Simulation summary

According to r2SCAN+rVV10, OsS2 (space group Pnnm) has a cell volume (6 atoms) of 92.52 Å³ and a volume per atom of 15.42 Å³.